Simulation summary

GGA-PBEsol gives Pb3CdS4 in R-3m a volume of the unit cell (hexagonal axes, 24 atoms) of 577.8 Å³ and a volume per atom of 24.07 Å³.
r²SCAN gives Cr5VS8 in No. 216 a volume of the conventional unit cell of 1024 Å³ and a number of atoms in the cell of 56.
PET-OMat-S (machine-learned potential) predicts that HfTiO4 in No. 7 has a cell volume of 132.3 Å³ and a number of atoms in the cell of 12.
GGA-PBEsol gives Sn4SeTe3 in P4/mmm a volume of the unit cell (8 atoms) of 238.3 Å³ and a volume per atom of 29.78 Å³.
PET-OMat-S (machine-learned potential) predicts that CaPbPt3O8 in No. 160 has a unit-cell volume (hexagonal axes, 39 atoms) of 559.9 Å³.
r²SCAN+rVV10 predicts that Cu2MgSnSe4 in I-42m has a volume of the conventional unit cell of 379.0 Å³ and a number of atoms in the cell of 16.
r²SCAN+rVV10 predicts that TaO2Br in No. 63 has a volume of the conventional unit cell (Z = 4) of 273.6 Å³.
PET-MAD-S 1.6 (machine-learned potential) predicts that Cs2TiBr5I in I4mm has a unit-cell volume of 655.1 Å³ and a number of atoms in the cell of 18.
r²SCAN+rVV10 gives 1T-PtSe2 (remark: doubtful: it relaxed to a cell whose proportions differ from the given one's by over 8%) a conventional cell volume (3 atoms) of 63.68 Å³ and a volume per atom of 21.23 Å³.
r²SCAN+D3(BJ) gives Ir4SeS3F4 in No. 160 a unit-cell volume (hexagonal axes, 36 atoms) of 582.1 Å³.
GGA-PBE gives ZrCo2 in Fd-3m a unit cell volume of 329.5 Å³, a number of atoms in the cell of 24 and a volume per atom of 13.73 Å³.
r²SCAN+U+rVV10 gives FeBr3 in P1 a volume of the conventional unit cell (Z = 2) of 255.2 Å³.